Computed values

formula	symmetry	case	theory	result	experimental value
CsCu2Br3	Cmcm, #63	-	DFT-r2SCAN	mass density 4.71 g/cm3; energy above the convex hull of competing phases -17 meV atom⁻¹; E_coh 3.02 eV per atom	-
fcc La	Fm-3m, #225	NSP calculation	DFT-r2SCAN	mass density 6.25 g/cm3; E_coh 3.92 eV per atom; DOS at the Fermi level 1.967 per eV per atom	La (P63/mmc): cohesive energy 4.49 eV per atom (0 K); La (ccp, Fm-3m): density 6.19 g/cm³ (298 K)
TlAgZrTe3	Cmc21	-	DFT-r2SCAN	mass density 7.16 g/cm3; energy above the convex hull of competing phases 32 meV atom⁻¹; E_coh 3.57 eV per atom	-
antifluorite Mg2Sn	Fm-3m	-	DFT-PBEsol	mass density 3.629 g/cm3; mean nearest-neighbor separation 2.919 angstrom; unit-cell edge length a 6.741 angstrom; average distance from the Sn site to its 8 nearest neighbors 2.919 angstrom	density 3.53 g/cm³ (antifluorite), a = 6.765 Å (antifluorite, 298 K)